First-principles data

Formula; Symmetry; Method; Remark; Result
La2Zn5Al; Amm2; GGA-PBEsol; -; net magnetic moment 0.00 μB/formula unit
AgNa7Ni5O10; Cm, No. 8; PBE+U; another spin order may be lower; magnetic moment 6.00 μB/formula unit
NaTe8V5; Cm, No. 8; r2SCAN+rVV10; -; net magnetic moment 0.00 μB per formula unit
manganese dioxide (MnO2); P-31m, No. 162; r2SCAN+U; -; net magnetic moment 0.00 μB/formula unit
Se3TeZn4; R3m, No. 160; r²SCAN; -; net moment 0.00 μB per formula unit
LiCr3Zn2O8; R-3m; r²SCAN; another spin order may be lower; magnetic moment 6.99 μB/formula unit
As4S3SeTe; P21, No. 4; r2SCAN+D4; -; total spin moment 0.00 μB per formula unit
Ni7Pd2; Immm; r²SCAN; -; magnetic moment 6.17 μB per formula unit
Ge23N32Te; R-3m; r2SCANh; -; net moment per formula unit 0.00 μB
MnO4Pb2; P-421c, No. 114; optB88-vdW; in its own antiferromagnetic order; net moment 0.00 μB/formula unit
FO3V2; Amm2, No. 38; r2SCAN+U; -; total spin moment 3.0 μB per formula unit
CoFe2Pd; P4/mmm, No. 123; GGA-PBEsol; another spin order may be lower; magnetic moment 7.58 μB per formula unit